1. RbReCl₆ (#148): r²SCAN+rVV10 Rb 4p orbital occupancy per atom 6.0, rubidium 4p band centre (filled states only, Fermi level at zero) -9.72 eV, Re 5d orbital occupancy per atom 4.8, rhenium 5d band centre (filled states only, Fermi level at zero) -3.86 eV, Cl 3p orbital occupancy per atom 5.4, chlorine 3p band centre (filled states only, Fermi level at zero) -2.83 eV
2. K₅H₃Br₂ (#12): r²SCAN+rVV10 K 3p orbital occupancy per atom 6.0, normalized first moment of the occupied K 3p projected density of states about the VBM -13.04 eV, H 1s orbital occupancy per atom 1.6, normalized first moment of the occupied H 1s projected density of states about the VBM -0.33 eV, Br 4p orbital occupancy per atom 5.8, normalized first moment of the occupied Br 4p projected density of states about the VBM -2.40 eV
3. Zn₃Al (#47): DFT-r2SCAN Zn 3d orbital occupancy per atom 10, zinc 3d band centre (filled states only, Fermi level at zero) -7.92 eV, Al 3p orbital occupancy per atom 3.1, aluminum 3p band centre (filled states only, Fermi level at zero) -4.43 eV
4. BaY₂CoO₅ (#62): r²SCAN+U O 2p orbital occupancy per atom 5.1, normalized first moment of the occupied O 2p projected density of states about the VBM -2.49 eV
5. Cu6AgGa (P-6m2): DFT-r2SCAN Ga 4p orbital occupancy per atom 2.9, gallium 4p band centre (filled states only, Fermi level at zero) -3.89 eV
6. Mg6AuZn (I4/mmm): DFT-r2SCAN Au 5d orbital occupancy per atom 9.8, gold 5d band centre (filled states only, Fermi level at zero) -5.33 eV, Zn 3d orbital occupancy per atom 10, zinc 3d band centre (filled states only, Fermi level at zero) -7.79 eV
7. Ca₃NiGa₃Si₂ (#189): DFT-r2SCAN Si 3p orbital occupancy per atom 3.5, silicon 3p band centre (filled states only, Fermi level at zero) -2.03 eV
8. ThPd₆Pb (#123): DFT-r2SCAN Pb 6s orbital occupancy per atom 1.6, lead 6s band centre (filled states only, Fermi level at zero) -8.95 eV, Pb 6p orbital occupancy per atom 2.3, lead 6p band centre (filled states only, Fermi level at zero) -4.07 eV
9. BaBiAs (P21/m): r²SCAN+rVV10 Ba 5p orbital occupancy per atom 6.0, barium 5p band centre (filled states only, Fermi level at zero) -13.57 eV, Bi 6s orbital occupancy per atom 1.8, bismuth 6s band centre (filled states only, Fermi level at zero) -10.34 eV, Bi 6p orbital occupancy per atom 3.6, bismuth 6p band centre (filled states only, Fermi level at zero) -1.88 eV
10. Li₇(NH)₃(NH₂) (#33): DFT-r2SCAN N 2p orbital occupancy per atom 4.7, normalized first moment of the occupied N 2p projected density of states about the VBM -2.06 eV, H 1s orbital occupancy per atom 0.4, normalized first moment of the occupied H 1s projected density of states about the VBM -5.53 eV
11. double perovskite Y₂NiMnO₆: r²SCAN+U Y 4d orbital occupancy per atom 1.2, normalized first moment of the occupied Y 4d projected density of states about the VBM -3.22 eV, Ni 3d orbital occupancy per atom 8.2, normalized first moment of the occupied Ni 3d projected density of states about the VBM -2.79 eV, Mn 3d orbital occupancy per atom 4.8, normalized first moment of the occupied Mn 3d projected density of states about the VBM -4.00 eV
12. RuPtAs₆ (#12): DFT-r2SCAN Ru 4d orbital occupancy per atom 7.4, ruthenium 4d band centre (filled states only, Fermi level at zero) -2.84 eV, Pt 5d orbital occupancy per atom 8.7, platinum 5d band centre (filled states only, Fermi level at zero) -4.89 eV, As 4s orbital occupancy per atom 1.7, arsenic 4s band centre (filled states only, Fermi level at zero) -11.65 eV
13. CrPd₉Ga₂ (#123): DFT-r2SCAN Cr 3d orbital occupancy per atom 4.8, chromium 3d band centre (filled states only, Fermi level at zero) -1.90 eV, Pd 4d orbital occupancy per atom 9.3, palladium 4d band centre (filled states only, Fermi level at zero) -2.77 eV, Ga 4s orbital occupancy per atom 1.2, gallium 4s band centre (filled states only, Fermi level at zero) -6.47 eV
14. In₈GaSn₅ (#82): DFT-r2SCAN Ga 4p orbital occupancy per atom 1.9, gallium 4p band centre (filled states only, Fermi level at zero) -3.61 eV, Sn 5s orbital occupancy per atom 1.5, tin 5s band centre (filled states only, Fermi level at zero) -6.73 eV, Sn 5p orbital occupancy per atom 2.4, tin 5p band centre (filled states only, Fermi level at zero) -2.83 eV
15. CH₄MoN₂O₄ (#13): r²SCAN+rVV10 N 2p orbital occupancy per atom 4.2, normalized first moment of the occupied N 2p projected density of states about the VBM -4.83 eV, H 1s orbital occupancy per atom 0.5, normalized first moment of the occupied H 1s projected density of states about the VBM -7.22 eV
16. P₂N₇H₁₂Cl (#2): r²SCAN+rVV10 P 3p orbital occupancy per atom 1.5, normalized first moment of the occupied P 3p projected density of states about the VBM -6.19 eV, N 2p orbital occupancy per atom 4.4, normalized first moment of the occupied N 2p projected density of states about the VBM -4.14 eV, H 1s orbital occupancy per atom 0.5, normalized first moment of the occupied H 1s projected density of states about the VBM -6.68 eV
17. Cs₄Ag₃F₁₀ (#139): DFT-r2SCAN Cs 5p orbital occupancy per atom 5.9, cesium 5p band centre (filled states only, Fermi level at zero) -6.54 eV, Ag 4d orbital occupancy per atom 9.4, silver 4d band centre (filled states only, Fermi level at zero) -2.79 eV, F 2p orbital occupancy per atom 5.7, fluorine 2p band centre (filled states only, Fermi level at zero) -3.28 eV
18. Y2ScAgN (P4/mmm): DFT-r2SCAN Y 4d orbital occupancy per atom 2.0, yttrium 4d band centre (filled states only, Fermi level at zero) -1.98 eV, Sc 3d orbital occupancy per atom 1.6, scandium 3d band centre (filled states only, Fermi level at zero) -2.11 eV, Ag 4d orbital occupancy per atom 9.7, silver 4d band centre (filled states only, Fermi level at zero) -4.81 eV
19. La₂YScP₄ (#10): DFT-r2SCAN La 5d orbital occupancy per atom 2.0, La 4f orbital occupancy per atom 0.2, lanthanum 4f band centre (filled states only, Fermi level at zero) -1.41 eV, Y 4d orbital occupancy per atom 1.9, Sc 3d orbital occupancy per atom 1.6, P 3p orbital occupancy per atom 4.0
20. C₁₄H₈S₄ (#2): r²SCAN+rVV10 C 2p orbital occupancy per atom 3.1, H 1s orbital occupancy per atom 0.7, normalized first moment of the occupied H 1s projected density of states about the VBM -7.14 eV, S 3p orbital occupancy per atom 3.9, normalized first moment of the occupied S 3p projected density of states about the VBM -4.81 eV
21. RbInH₄ (#88): DFT-r2SCAN H 1s orbital occupancy per atom 1.2, normalized first moment of the occupied H 1s projected density of states about the VBM -1.44 eV
22. Pd₂CuAgAu₄ (#123): DFT-r2SCAN Pd 4d orbital occupancy per atom 9.5, palladium 4d band centre (filled states only, Fermi level at zero) -2.22 eV, Cu 3d orbital occupancy per atom 9.8, copper 3d band centre (filled states only, Fermi level at zero) -2.20 eV, Ag 4d orbital occupancy per atom 9.8, silver 4d band centre (filled states only, Fermi level at zero) -4.45 eV
23. GaSi₂HS (#160): r²SCAN+rVV10 Ga 4s orbital occupancy per atom 1.1, normalized first moment of the occupied Ga 4s projected density of states about the VBM -7.25 eV, Ga 4p orbital occupancy per atom 1.7, Si 3p orbital occupancy per atom 2.8, normalized first moment of the occupied Si 3p projected density of states about the VBM -3.29 eV, H 1s orbital occupancy per atom 1.1
24. La3AgAl3Sn2 (P-62m): DFT-r2SCAN Al 3p orbital occupancy per atom 2.1, aluminum 3p band centre (filled states only, Fermi level at zero) -2.72 eV, Sn 5s orbital occupancy per atom 1.3, tin 5s band centre (filled states only, Fermi level at zero) -7.43 eV, Sn 5p orbital occupancy per atom 2.7, tin 5p band centre (filled states only, Fermi level at zero) -2.20 eV